Computed values

AFQMC on cohesion (against r2SCAN) run on SrSiN2 (P21/c, #14) finished: auxiliary-field quantum Monte Carlo correction to the cohesive energy = 0.00 eV per atom
AFQMC on cohesion (against r2SCAN+rVV10) run on gallium tin telluride Ga2SnTe (I-42d, #122) finished: auxiliary-field quantum Monte Carlo correction to the cohesive energy = -0.07 eV per atom